Within DFT (PBEsol), a neutral nickel vacancy in SnInPt2NiHf3Sb (Imm2) is found to have a ΔM_tot per vacancy of 0.00 Bohr magnetons. A neutral O vacancy in Hf2TiO6 (Pbcn) was studied in DFT (r2SCAN), where its ΔM_tot per vacancy equals 0.00 Bohr magnetons.